With DFT (r2SCAN), we obtain for rocksaline MgMoN$_2$(10$\bar{1}$1) surface (half a layer of Mg termination above Mo, from the bulk band edges) a surface ionization energy of 3.4 eV. With DFT (r2SCAN), we obtain for antifluorite K2O [Fm-3m] an electron density of states mass of 0.42 m_e, an effective density of conduction states at 300 K of 6.8e+18 per cm³, a distance to the next conduction band of 3.62 eV, a hole mass of 5.5 m_e, a hole density of states mass of 23 m_e and an effective density of valence states at 300 K of 2.7e+21 per cm³. Calculations on CaCu$_2$P$_2$ [I4/mmm] with r²SCAN + spin-orbit coupling (remark: The undoped crystal's own electrons and holes change the coefficient by 10 μV/K or more up to 10²¹ per cm³ at 300 K, up to 10²¹ at 600 K and up to 10²¹ at 900 K, and the second set's often at heavier doping and lower temperature too. Those values, of which some even have their sign reversed, hang on the overlap, and on giving electrons and holes the same relaxation time. r2SCAN can close a real gap) yield a undoped Seebeck coefficient (300 K) of -10 μV/K, a undoped Seebeck coefficient (600 K) of -19 μV/K and a undoped Seebeck coefficient (900 K) of -25 μV/K. Calculations on Rb$_2$Y$_2$PaTe$_6$ [C2/m] with r²SCAN+rVV10 shifted to the HSE06 gap yield a refractive index at 589 nm (perpendicular to the ab plane) of 2.29, a refractive index at 589 nm (along a) of 2.57 and a refractive index at 589 nm (along b) of 2.57. With DFT (PBEsol), we obtain for MgZnGeSe$_2$S$_2$ [C2] a mean electronic relative permittivity of 6.660 and a long-wavelength refractive index (mean over directions) of 2.581. With r²SCAN+rVV10, we obtain for a Fm$\bar{3}$m HoTe(100)/R32 Ni$_3$Se$_2$(10$\bar{1}$1) junction a work of separation of 1.52 J/m², a shortest distance across of 2.83 Å and a contact potential of -1.15 eV. Calculations on La$_3$NiWO$_6$S$_3$ [P6$_3$/m] with DFT (r2SCAN) yield a magnetisation of 0.055 T and a spin polarisation at Fermi level of 100 %. With DFT (PBEsol), we obtain for In(10$\bar{1}$1) surface [P6$_3$/m] (8.2 Å thick) a mean distance to the nearest neighbour of 3.041 Å, a distance between the film's outermost nuclei of 7.837 Å and a shortest distance between two atoms of 2.969 Å. Calculations on Sc$_7$BCl$_{12}$(10$\bar{1}$0) surface [R3] (Cl termination above Cl, Cl (out of ScCl), Sc, Cl, Sc, Cl, ScCl and ScB, from the bulk band edges) with DFT (r2SCAN) yield a surface electron affinity of 3.8 eV. Calculations on Cu$_2$MgGeTe$_4$ [I$\bar{4}$] with DFT (PBEsol) yield a density of 5.469 g/cm³, a mean distance to the nearest neighbour of 2.581 Å, a lattice constant a of 6.057 Å, a lattice constant c of 12.16 Å and a mean distance from the Cu site to its 4 nearest neighbours of 2.550 Å. Calculations on ZnAlSbTe [Pmn2$_1$] (temperature: 600, bands: hse06, carriers: holes, doping: 19) with AMSET without the carriers' screening of phonons (r²SCAN's bands fitted to HSE06's, with spin-orbit coupling) yield a Seebeck coefficient with 10¹⁹ holes per cm³ at 600 K by AMSET of 352 μV/K, a peak power factor with holes at 600 K by AMSET of 16.4 μW/(cm K²), a peak power factor with holes at 600 K by AMSET along the best axis of 19.4 μW/(cm K²), a ratio of the best axis's peak power factor with holes at 600 K by AMSET to the worst axis's at that doping of 1.4 and a peak figure of merit with holes at 600 K for an assumed lattice of 0.65. Calculations on a P4/nmm BiOCl(001)/F$\bar{4}$3m GaAs(100) junction, fit 2 with r²SCAN+rVV10 yield a work of separation of 0.507 J/m², a shortest distance across of 2.77 Å and an interface dipole of -0.0202 eV. With HISS, we obtain for CuPS4 [P-1] a calculated band gap of 2.0 eV. With r²SCAN with HSE06 band edges, we obtain for Er on C's site in zinc-blende SiC (remark: further charges may be stable; 4f levels left out) a transition level above valence band (+3/+2) of 1.09 eV, a transition level below conduction band (+3/+2) of 1.14 eV, a transition level above valence band (+2/+1) of 1.78 eV, a transition level below conduction band (+2/+1) of 0.45 eV, a transition level above valence band (+1/0) of 1.90 eV and a transition level below conduction band (+1/0) of 0.33 eV. As measured, SiC (6H, P63mc) has a defect level above the valence band of 0.78 eV (for Er, donor, DLTS). Calculations on GdMoO$_4$ [I4$_1$/amd] with hybrid DFT (HSE06) yield an electronic permittivity of 3.99, a refractive index of 2.00, a birefringence of 0.176, a reflectance below the gap of 0.111 and an electronic polarisability of 10.6 Å³ per formula unit. Calculations on TlMg(SO$_4$)$_2$ [R$\bar{3}$] with DFT (r2SCAN) yield an energy above hull of 78 meV/atom, a cohesive energy of 4.34 eV/atom, a density of 4.80 g/cm³ and a formation energy with spin-orbit coupling of -1.626 eV/atom. With hybrid DFT (HSE06), we obtain for CaBiVO5 [Pbca] a calculated band gap of 4.6 eV. With DFT (r2SCAN), we obtain for SrAu4Al4 [I4/m] a unscreened plasma energy of free electrons of 3.34 eV, a least unscreened plasma energy over polarisations of 3.20 eV, a lowest plasmon of 10.85 eV, a sunlight absorbed by an opaque piece of 44 %, a daylight through a 10 nm film of 17 % and a width of hyperbolic range of 0.00 eV. With r²SCAN+U, we obtain for Fe$_9$Ti$_7$O$_{24}$ [P1] a shear modulus of 69.2 GPa, a Young's modulus of 185 GPa, a Poisson ratio of 0.33, a density of 4.81 g/cm³, a hydrostatic bulk modulus of 182 GPa and a universal anisotropy index of 0.23. Calculations on Lu$_5$Ni$_2$Sb [I4/mcm] with DFT (r2SCAN) yield a magnetic moment of 0.0 μB/atom. With r²SCAN+rVV10 with HSE06 band edges, we obtain for antisite Te on the Cd sublattice (Te$_\text{Cd}$) in Cd$_4$Te$_3$S [Pmm2] (Wyckoff position 1a at (0, 0, 0), chemical potentials most favourable to the defect) a formation energy with Fermi level in mid gap of 1.63 eV. Calculations on Cs2NaInI4 [P2/m] (+3% biaxial strain in the (001) plane, other dimensions held) with DFT-LDA yield an energy relative to the unstrained cell of 7.790 meV/atom and a mean in-plane stress, positive in tension of 0.903 GPa. Calculations on chalcopyrite LiInSe$_2$ [I$\bar{4}$2d] with DFT (r2SCAN) yield a magnetic moment of 0.0 μB/atom. Calculations on LaTh$_2$Sc(111) surface [P4/mmm] with DFT (r2SCAN) yield an adsorption energy of whole CH4 in r2SCAN of -0.13 eV.